Simulation summary

La₂RuSbO₆ (space group #225)
functional: DFT (LDA)
conventional cell volume (40 atoms): 510.8 Å³

ordered GaTe₀.₅Se₀.₅ (space group #187)
functional: r2SCAN+D3(BJ)
unit cell volume: 219.1 Å³
number of atoms in the cell: 8

Y₃N₅ (space group #123)
functional: DFT (r2SCAN)
volume of the unit cell (Z = 1): 130.8 Å³

Ba₂ZrPbO₆ (space group #123)
functional: DFT-PBEsol
conventional cell volume (10 atoms): 151.0 Å³

Tl3CaNi2F9 (space group P-3m1)
functional: r2SCAN+U
cell volume (15 atoms): 222.2 Å³
volume per atom: 14.81 Å³

W₂Mo (space group #164)
functional: PET-OMat-S (machine-learned potential)
unit cell volume (3 atoms): 48.13 Å³

Y4CuGa12 (space group Im-3m)
functional: DFT (r2SCAN)
volume of the unit cell: 630.4 Å³
number of atoms in the cell: 34
volume per atom: 18.54 Å³

bcc Ar (space group #229)
functional: rVV10
unit cell volume: 69.87 Å³
number of atoms in the cell: 2
volume per atom: 34.93 Å³